Simulation summary

We ran PET-OMat-S+D3(BJ) (machine-learned potential) on BSb (space group F-43m) and found that its unit cell volume (Z = 4) is 142.4 Å³.
We ran r2SCAN meta-GGA on TaSi₇C₈ (space group P3m1) and found that its unit cell volume is 173.0 Å³, its number of formula units Z is 1 and its volume per atom is 10.81 Å³.
When Hg₄STe₃ (space group R3m) is calculated with DFT (PBEsol), the unit-cell volume (hexagonal axes) is 774.0 Å³ and the number of formula units Z is 3.
We ran SevenNet-0+D3(BJ) (machine-learned potential) on CsNa₂TaSe₃O (space group Cm) and found that its cell volume V (Z = 2) is 453.6 Å³.
We ran r2SCAN+rVV10 on Cs₂Na₂TiTe₄ (space group P4₂/mcm) and found that its unit cell volume is 739.4 Å³ and its number of formula units Z is 2.
We ran r2SCAN meta-GGA on Sc₄NiAl₃ (space group P4/mmm) and found that its cell volume V is 146.3 Å³ and its number of formula units Z is 1.
We ran DFT (PBEsol) on CsRb₃AuI₂Cl (space group Pm) and found that its unit cell volume (Z = 1) is 355.5 Å³.
We ran BEEF-vdW on MgLa₂O₄ (space group Imma) and found that its volume of the unit cell (Z = 4) is 456.3 Å³.